Calculated properties

Sr2AlTaO6 (P4/mmm) was studied in DFT-PBEsol, where its cell volume V equals 119.8 Å³, its number of atoms in the cell equals 10 and its volume per atom equals 11.98 Å³.
Within MACE-MPA-0 (machine-learned potential), Cu<sub>10</sub>MoV (C2/m) is found to have a cell volume V of 304.3 Å³, a number of formula units Z of 2 and a volume per atom of 12.68 Å³.
Ag<sub>4</sub>PSbSr (R3m) was studied in DFT-PBEsol, where its cell volume V (hexagonal axes) equals 437.0 Å³, its number of atoms in the cell equals 21 and its volume per atom equals 20.81 Å³.
Ga<sub>3</sub>GeLa<sub>3</sub> (Imm2) was studied in DFT-PBEsol, where its cell volume V (14 atoms) equals 349.9 Å³.
Within rVV10, Bi<sub>2</sub>HgSn (P4/mmm) (remark: doubtful: it relaxed to a cell whose proportions differ from the given one's by over 8%) is found to have a cell volume V (4 atoms) of 123.6 Å³ and a volume per atom of 30.89 Å³.
Within DFT-r2SCAN, In<sub>2</sub>NiPd<sub>5</sub> (P4/mmm) is found to have a cell volume V of 124.2 Å³ and a number of atoms in the cell of 8.
Within PBEsol+D3(BJ), F<sub>6</sub>InK<sub>3</sub> (I4/m) is found to have a cell volume V (Z = 2) of 338.8 Å³.
AsGaSSe<sub>3</sub> (P1) was studied in DFT (LDA), where its cell volume V (6 atoms) equals 143.3 Å³.
GaLuO3 (R3c) was studied in MACE-MPA-0 (machine-learned potential), where its cell volume V (hexagonal axes, Z = 6) equals 347.4 Å³.
Within PBE+D3(BJ), Ag (Fm-3m) is found to have a cell volume V of 67.47 Å³ and a number of atoms in the cell of 4.
Within r²SCAN+U, Ba7CaLa16Cu4Pt4O40 (P1) is found to have a cell volume V of 1116 Å³ and a number of atoms in the cell of 72.
TiCrN2 (P4/mmm) was studied in optB86b-vdW, where its cell volume V (Z = 1) equals 36.53 Å³ and its volume per atom equals 9.133 Å³.
Within MACE-MPA-0 (machine-learned potential), CrN<sub>4</sub>V<sub>2</sub>W (Cmmm) is found to have a cell volume V of 142.2 Å³, a number of formula units Z of 2 and a volume per atom of 8.886 Å³.
Within DFT-r2SCAN, PbRu2S6 (P-31m) is found to have a cell volume V of 169.5 Å³ and a number of atoms in the cell of 9.
Cu<sub>4</sub>W (R-3m) was studied in DFT-HSE06, where its cell volume V (hexagonal axes, Z = 3) equals 195.7 Å³ and its volume per atom equals 13.05 Å³.
GeSn (Imm2) was studied in PET-MAD-S 1.6+D3(BJ) (machine-learned potential), where its cell volume V equals 458.3 Å³, its number of formula units Z equals 8 and its volume per atom equals 28.65 Å³.
Within DFT-r2SCAN, AgPdSe<sub>2</sub> (R3m) is found to have a cell volume V (hexagonal axes) of 259.3 Å³, a number of atoms in the cell of 12 and a volume per atom of 21.61 Å³.
Co<sub>6</sub>O<sub>7</sub> (C2/m) was studied in r²SCAN+U+rVV10, where its cell volume V equals 270.4 Å³, its number of formula units Z equals 2 and its volume per atom equals 10.40 Å³.
Within DFT-r2SCAN, IrNi<sub>2</sub>Zn<sub>4</sub> (I4/mmm) is found to have a cell volume V of 192.6 Å³ and a number of formula units Z of 2.
Within DFT-PBEsol, P<sub>8</sub>ThY<sub>3</sub> (Pm) is found to have a cell volume V of 227.4 Å³ and a number of formula units Z of 1.
Within optB86b-vdW, BiF<sub>4</sub>H<sub>12</sub>N<sub>3</sub>Pb<sub>3</sub>Te<sub>4</sub> (P3m1) is found to have a cell volume V of 937.4 Å³ and a number of atoms in the cell of 54.
Within r²SCAN+D4, Hg<sub>5</sub>I<sub>2</sub>O<sub>2</sub> (P-1) is found to have a cell volume V (9 atoms) of 235.0 Å³.
FrHO (Cmc21) was studied in r²SCAN+D3(BJ)-ATM, where its cell volume V (Z = 4) equals 234.8 Å³.
AgNdO<sub>2</sub> (I4<sub>1</sub>/amd) was studied in DFT-PBE, where its cell volume V (16 atoms) equals 255.6 Å³ and its volume per atom equals 15.98 Å³.